Calculated properties

Q: What does r²SCAN+U give for Fe1 Mg1 O4 Ti1 (P41)?
A: The magnetic moment at the Fe site is 3.44 Bohr magnetons and the magnetic moment at the Ti site is 0.05 Bohr magnetons.

Q: What does r²SCAN give for Ba2 K2 Np1 O6 (C2/m)?
A: The magnetic moment at the Np site is 1.03 Bohr magnetons.